## β-MoMgO4
r²SCAN results
unit cell volume: 642.2 Å³
number of atoms in the cell: 48

## ZrHf2GeO8 in #65
r²SCAN results
volume of the conventional unit cell: 281.5 Å³
number of formula units Z: 2

## intermetallic NbPt in #123
r²SCAN results
cell volume V (2 atoms): 32.30 Å³

## copper silver chloride (CuAg3Cl4) in #215
PBEsol+U results
cell volume: 190.3 Å³
number of atoms in the cell: 8

## VNiSi in F-43m
MACE-MPA-0 (machine-learned potential) results
unit cell volume: 164.6 Å³
number of atoms in the cell: 12

## gold antimonide (Au2Sb) in #194
TM results
cell volume (6 atoms): 127.0 Å³
volume per atom: 21.17 Å³

## VGaO2Se2 in #187
PBE+D3(BJ) results
unit cell volume (Z = 1): 89.76 Å³
volume per atom: 14.96 Å³

## barium zinc hydride (BaZnH) in #129
r2SCAN+rVV10 results
unit cell volume: 151.7 Å³
number of atoms in the cell: 6

## yttrium zirconium boride (YZr2B6) in #191
MACE-MPA-0 (machine-learned potential) results
volume of the conventional unit cell: 98.23 Å³
number of formula units Z: 1

## cesium hafnium fluoride (CsHfF3) in #221
PET-OMat-S (machine-learned potential) results
cell volume (5 atoms): 91.09 Å³
volume per atom: 18.22 Å³

## gallium bismuth telluride (GaBiTe2) in #166
GGA-PBEsol results
cell volume (hexagonal axes, 12 atoms): 356.4 Å³
volume per atom: 29.70 Å³

## Cs2ZnOsC6N6 in #225
r2SCAN+rVV10 results
unit cell volume: 1181 Å³
number of atoms in the cell: 64

## CdS2O7 in #5
r²SCAN results
volume of the conventional unit cell: 278.2 Å³
number of formula units Z: 2

## intermetallic IrAl3 in #194
TM results
unit cell volume (Z = 2): 121.0 Å³

## RbAsF6 in R-3
GGA-PBEsol results
remark: doubtful: two programs disagree under PBEsol
cell volume V (hexagonal axes): 377.8 Å³
number of atoms in the cell: 24

## Ni3Ti3Si2B in #189
r²SCAN results
unit cell volume: 108.9 Å³
number of formula units Z: 1

## Pd2AuSbSn in P3m1
optB88-vdW results
volume of the conventional unit cell (Z = 1): 102.3 Å³

## In8Bi in I4/mmm
r2SCAN+rVV10 results
conventional cell volume: 477.5 Å³
number of formula units Z: 2
volume per atom: 26.53 Å³

## intermetallic IrPt5 in #10
LDA results
conventional cell volume: 87.75 Å³
number of atoms in the cell: 6
volume per atom: 14.62 Å³

## technetium phosphide (TcP) in #62
r²SCAN results
volume of the unit cell: 108.2 Å³
number of atoms in the cell: 8

## 3R-NbSe2
r2SCAN+rVV10 results
unit-cell volume (hexagonal axes): 202.4 Å³
number of atoms in the cell: 9

## IrCo2 in C2/m
GAM results
remark: doubtful
volume of the unit cell (12 atoms): 149.4 Å³

## Cu
revPBE results
volume of the unit cell (4 atoms): 49.57 Å³

## SiSn in #225
PET-MAD-S 1.6 (machine-learned potential) results
unit cell volume: 180.9 Å³
number of atoms in the cell: 8
volume per atom: 22.61 Å³